Calculations on Sr₃Zn₄Al₂ (space group No. 12) with DFT-r2SCAN yield a single-crystal elastic constant C44 of 25.9 GPa, a single-crystal elastic constant C55 of 17.6 GPa, a single-crystal elastic constant C66 of 29.6 GPa, a single-crystal elastic constant C15 of 4.2 GPa, a single-crystal elastic constant C25 of 0.5 GPa and a single-crystal elastic constant C35 of -6.6 GPa. With DFT-r2SCAN, we obtain for Mg₂ZnSb₂ (space group No. 72) a single-crystal elastic constant C11 of 72.4 GPa, a single-crystal elastic constant C12 of 28.7 GPa, a single-crystal elastic constant C13 of 35.0 GPa, a single-crystal elastic constant C22 of 75.5 GPa, a single-crystal elastic constant C23 of 47.9 GPa and a single-crystal elastic constant C33 of 66.9 GPa. Calculations on BaTb₂ZnO₅ (space group No. 62) with DFT-r2SCAN yield a single-crystal elastic constant C44 of 57.8 GPa, a single-crystal elastic constant C55 of 88.2 GPa and a single-crystal elastic constant C66 of 39.0 GPa. Calculations on Ca2BiRhO6 (space group P21/c) with DFT-r2SCAN yield a single-crystal elastic constant C46 of -0.2 GPa. With DFT-r2SCAN, we obtain for NaH₃Se₂O₆ (space group No. 14) a single-crystal elastic constant C46 of -1.1 GPa. With DFT-r2SCAN, we obtain for La2MgZnSe5 (space group Cmc21) a single-crystal elastic constant C44 of 28.5 GPa, a single-crystal elastic constant C55 of 39.9 GPa and a single-crystal elastic constant C66 of 33.6 GPa. Calculations on Rh₂BiSb (space group No. 14) with DFT-r2SCAN yield a single-crystal elastic constant C46 of 3.1 GPa. Calculations on Zn4Al (space group R-3m) with DFT-r2SCAN yield a single-crystal elastic constant C11 of 114 GPa, a single-crystal elastic constant C12 of 62.5 GPa, a single-crystal elastic constant C13 of 81.6 GPa, a single-crystal elastic constant C33 of 114 GPa, a single-crystal elastic constant C44 of 30.3 GPa and a single-crystal elastic constant C14 of 23.0 GPa.